| crystal | space group | functional | E_f [eV per atom] |
|---|---|---|---|
| LaTa2Ni9 | R-3m, #166 | r2SCAN | -0.21 |
| W6Mo3Cr | P2_1/m, #11 | r2SCAN | 0.05 |